Simulation summary

## CuMg<sub>2</sub>AlTe<sub>4</sub> [I-4], light: 450, lifetime: 1, gap: HSE06, bands: semilocal
a photovoltaic cell's simulation (drift-diffusion, with HSE06's gap and AMSET on r²SCAN's bands) results
power conversion efficiency under 450 nm laser illumination: 58.6 %
PV cell open circuit voltage under laser light (λ = 450 nm): 1.89 V
J<sub>sc</sub>/P<sub>in</sub> (450 nm laser): 359 mA/W
FF under 450 nm laser irradiation: 86 %